{"compound": "Ba8Zn2Ga", "space_group": "C2/m", "method": "r²SCAN", "net moment per formula unit [μB]": 0.26}
{"compound": "B20 OsSi", "method": "r²SCAN", "net moment [μB per formula unit]": 0.00}
{"compound": "LiAsO2", "space_group": "Pca21", "method": "r²SCAN", "net moment [μB per formula unit]": 0.00}
{"compound": "LiBaGaAl2N4", "space_group": "P42/m", "method": "r2SCAN+rVV10", "magnetic moment [μB per formula unit]": 0.00}
{"compound": "rocksalt MgTe", "method": "r2SCAN+rVV10", "total magnetic moment [μB per formula unit]": 0.00}
{"compound": "PrScPt2Zn", "space_group": "F222", "method": "GGA-PBEsol", "remark": "another spin order may be lower", "total magnetic moment [μB/formula unit]": 2.44}
{"compound": "Ba3IrO6", "space_group": "R-3", "method": "HSE", "total magnetic moment [μB/formula unit]": 0.00}
{"compound": "Rb2NiO3", "space_group": "C2/c", "method": "r2SCAN+U", "magnetic moment per formula unit [μB]": 0.00}
{"compound": "LiCu3Ti2O6", "space_group": "C2/m", "method": "vdW-DF-cx", "net magnetic moment [μB per formula unit]": 0.00}
{"compound": "ZrVSnSe6", "space_group": "P3m1", "method": "r2SCAN+rVV10", "remark": "another spin order may be lower", "total magnetic moment [μB per formula unit]": 1.05}
{"compound": "Rb4Ta5W10N20", "space_group": "Amm2", "method": "r2SCAN+rVV10", "total magnetic moment per formula unit [μB]": 0.00}
{"compound": "Zr3Cu3O", "space_group": "Fd-3m", "method": "r²SCAN", "total spin moment [μB per formula unit]": 0.00}
{"compound": "CuIn3P2Te2", "space_group": "P-4m2", "method": "HSE06+D3", "total magnetic moment per formula unit [μB]": 0.00}
{"compound": "TlSrVO4", "space_group": "P212121", "method": "r²SCAN", "total magnetic moment [μB/formula unit]": 0.00}
{"compound": "2H-WTe2", "method": "r2SCAN+D4", "total magnetic moment per formula unit [μB]": 0.00}
{"compound": "Tm4Pt17Al3", "space_group": "Cm", "method": "r²SCAN", "remark": "4f moments left out", "total magnetic moment per formula unit [μB]": 0.00}